DFT results

Q: What does LDA give for ScSbSe2Te in R3m?
A: The cell volume V (hexagonal axes, Z = 3) is 382.0 Å³.

Q: What does optB88-vdW give for CuPt2Ir in Pmmm?
A: The cell volume V is 58.56 Å³ and the number of formula units Z is 1.